## rhombohedral GaAl6N4As3 in R3m
DFT-r2SCAN results
D_calc: 4.002 g/cm³
average nearest-neighbour interatomic distance: 2.044 Å
unit-cell parameter a: 3.462 Å
unit-cell edge length c: 61.45 Å
average distance from the N site to its 4 nearest neighbors: 2.027 Å

## amorphous Al39Hf34Ti27 oxide
r2SCAN+rVV10 results
remark: a learned potential made the glass
material density: 5.865 g/cm³
modulus of elasticity: 140.736 GPa
mean cationic coordination number ⟨CN⟩: 5.530
average bond length: 1.967 Å
ΔE_form: -3.415 eV/atom

## indium zinc gallium oxide glass (In0.6Zn0.27Ga0.13O1.365)
r2SCAN+rVV10 results
remark: a learned potential made the glass
material density: 6.37 g/cm³

## triclinic Cu8TeSe3S4 in P1
DFT-PBEsol results
D_calc: 5.782 g/cm³
average nearest-neighbour interatomic distance: 2.267 Å
unit-cell parameter a: 5.196 Å
unit-cell parameter b: 7.604 Å
unit-cell edge length c: 8.567 Å
average bond length from Te to its 4 closest atoms: 2.543 Å

## orthorhombic Li2O in Pnma
DFT-r2SCAN results
D_calc: 2.19 g/cm³
ΔE vs. competing phases: 89 meV/atom
cohesive energy: 3.89 eV/atom
expt.: Li2O (CaF2 type, Fm-3m): density 2.013 g/cm³; Li2O (Fm-3m): cohesive energy 1168 kJ/mol, or 4.035 eV per atom (atomization energy of the solid)

## triclinic BBi in P-1
r2SCAN+rVV10 results
D_calc: 8.60 g/cm³
ΔE vs. competing phases: 150 meV/atom
cohesive energy: 4.27 eV/atom
total DOS at the Fermi energy: 0.21 per eV per atom

## CuGa2Si2N5 in P1
DFT-r2SCAN results
D_calc: 5.27 g/cm³
ΔE vs. competing phases: 93 meV/atom
cohesive energy: 5.05 eV/atom

## tin zirconium oxide glass (Zr/(Sn+Zr) = 0.27)
r2SCAN+rVV10 results
remark: a learned potential made the glass
material density: 6.10 g/cm³

## tetragonal Pd2Pt in I4/mmm
DFT-r2SCAN results
D_calc: 15 g/cm³

## Si–Sb–Se glass (15 at.% Si, 15 at.% Sb and 70 at.% Se)
r2SCAN+rVV10 results
remark: a learned potential made the glass
material density: 4.183 g/cm³
modulus of elasticity: 13.849 GPa
average CN: 2.517
average bond length: 2.435 Å
ΔE_form: -0.238 eV/atom

## triclinic Ba2Sr2SnS5 in P1, P1-type order, 44% pairs of dissimilar atoms
DFT-PBEsol results
D_calc: 4.268 g/cm³
average nearest-neighbour interatomic distance: 2.911 Å
unit-cell parameter a: 7.453 Å
unit-cell parameter b: 7.459 Å
unit-cell edge length c: 11.42 Å

## delafossite AgAlO2 in R-3m
DFT-r2SCAN results
D_calc: 6.29 g/cm³
ΔE vs. competing phases: -59 meV/atom
cohesive energy: 5.22 eV/atom